Simulation summary

Formula, Space group, Functional, Result
YCu3B2, P6/mmm, DFT-PBEsol, cell volume V 70.27 Å³; number of formula units Z 1
orthorhombic Ti2N, #63, DFT (LDA), cell volume V (Z = 4) 138.8 Å³; volume per atom 11.57 Å³